DFT results

Crystal & Space group & Theory & Result \\
\hline
CrPd6Au2 & C2/m & DFT (r2SCAN) & unit-cell volume 278.7 Å³; number of atoms in the cell 18 \\
Ca4TiSiO8 & No. 65 & DFT (PBEsol) & unit cell volume 317.5 Å³; number of formula units Z 2 \\
Sb4Se4TeS & P2/m & MACE-MPA-0+D3(BJ) (machine-learned potential) & conventional cell volume 265.9 Å³; number of atoms in the cell 10 \\
Fe3CoNi2 & C2/m & EAM (force field) & cell volume V 272.6 Å³; number of formula units Z 4 \\
Ta2Zr2Ru & No. 139 & BLYP & conventional cell volume 200.4 Å³; number of formula units Z 2 \\
BiSb5Se4S2Te3 & No. 1 & r2SCAN+D3(BJ) & volume of the conventional unit cell 429.4 Å³; number of formula units Z 1 \\
Ba4CmIr3O12 & C2/m & DFT (r2SCAN) & unit cell volume 596.4 Å³; number of atoms in the cell 40 \\
Ca2TiO4 & No. 227 & DFT (r2SCAN) & volume of the conventional unit cell 751.5 Å³; number of formula units Z 8; volume per atom 13.42 Å³ \\
Cs2KScF6 & No. 225 & DFT (r2SCAN) & unit cell volume 772.0 Å³; number of atoms in the cell 40 \\
Ba4Bi6O19 & No. 197 & DFT (r2SCAN) & unit cell volume (58 atoms) 966.9 Å³; volume per atom 16.67 Å³ \\
TiIrPd & Cmcm & DFT (r2SCAN) & cell volume V (Z = 4) 176.4 Å³ \\
YZr2Ge4 & No. 71 & PET-OMAD-S (machine-learned potential) & unit cell volume (Z = 2) 272.2 Å³ \\
Cs2KRbTeSe5 & No. 8 & DFT (r2SCAN) & volume of the unit cell 734.3 Å³; number of atoms in the cell 20 \\
Pd2TiIn & Fm-3m & HSEsol & cell volume V 255.0 Å³; number of formula units Z 4 \\
CsAg4Mn3Cl12 & R32 & r2SCAN+U+rVV10 & volume of the conventional unit cell (hexagonal axes, Z = 3) 1580 Å³ \\
CsSnBrCl2 & No. 123 & DFT (PBE) & unit cell volume (Z = 1) 186.9 Å³ \\
InGaSe2 & No. 160 & PBE+D3 & volume of the conventional unit cell (hexagonal axes) 327.6 Å³; number of formula units Z 3; volume per atom 27.30 Å³ \\
Heusler TiRu2Ga & No. 225 & rSCAN & volume of the conventional unit cell (Z = 4) 222.2 Å³ \\
spinel MgTi2S4 & No. 227 & DFT (PBE) & cell volume V (56 atoms) 1111 Å³; volume per atom 19.84 Å³ \\
ScSn2TaO6 & No. 225 & hybrid DFT (HSE06) & unit cell volume (40 atoms) 531.1 Å³ \\
BaBi2O5 & No. 63 & DFT (r2SCAN) & cell volume (Z = 4) 565.8 Å³ \\
Au2Pb & No. 227 & AM05 & cell volume 502.3 Å³; number of formula units Z 8 \\
GeSiO4 & No. 109 & SevenNet-0 (machine-learned potential) & conventional cell volume 212.5 Å³; number of formula units Z 4 \\
WCoCu & I4mm & DFT (r2SCAN) & volume of the unit cell 74.77 Å³; number of formula units Z 2 \\